Computed values

Formula, Space group, System, Method, Remark, Result, measured
CrGaIr2, "I4/mmm, no. 139", -, DFT-r2SCAN, -, bulk modulus 253 GPa, -
As2CsMg3PZn, "Pmm2, no. 25", -, LAK, -, harmonic average of the effective mass of holes over crystal directions 0.504 m_e, -
Ca2MgMnSe4, P2/m, -, DFT-HSE06, -, ε∞ 5.79; index of refraction 2.41; linear birefringence 0.012; reflectivity below the band gap 0.170; high-frequency polarizability α∞ 27.2 Å³ per formula unit, -
LaNiAg2, Cmcm, -, DFT-r2SCAN, -, shortest Ni–Ag bond length 2.69 Å; shortest La–Ni bond length 2.70 Å, -
AlBiSn2, "R-3m, no. 166", -, r2SCAN+rVV10, -, V/N 32.5 Å3/atom, -
Ge2Bi2Se5, -, sheet, GW (G0W0@r2SCAN), -, computed direct band gap 1.072 eV, -
Hf2O3Se, "P-1, no. 2", -, r2SCAN+rVV10, -, formation energy per atom -3.21 eV/atom, -
MgPdPt, "Pm, no. 6", -, DFT-r2SCAN, -, average interband ε₂ between 800 and 2500 nm 39, -
Ga2LaRh2Y, "P-3m1, no. 164", -, DFT-r2SCAN, -, perceptual lightness L* 78; colour parameter a* 1; CIE b* 2; chroma in the CIE L*a*b* colour space 2, -
F8SiZn2, "C2/m, no. 12", -, DFT-r2SCAN, -, computed minimum vertical gap between the valence and conduction bands 6.03 eV, -
GeO4Zn2, "P4_122, no. 91", -, DFT-r2SCAN, -, ε∞ 3.93; ionic dielectric constant 7.11; index of refraction 1.98; linear birefringence 0.002; reflectivity below the band gap 0.109; high-frequency polarizability α∞ 8.58 Å³ per formula unit, "GeO4Zn2 (R-3): refractive index 1.802 (at 589 nm, greatest principal value)"
Mg2N4WZn, "I-42m, no. 121", -, DFT-r2SCAN, signs depend on the cell's orientation, SHG coefficient d14 -7.70 pm/V, -